Computed values

Crystal  Space group  Method  ρ_ph(77 K) from Ziman's formula (r2SCAN, with any SOC correction) [μΩ cm]
TaTi₃Ge₂C₂  P3m1, #156  the Boltzmann equation for a metal (r2SCAN, scaled by Ziman's formula, with PBEsol's spin-orbit correction)  2.62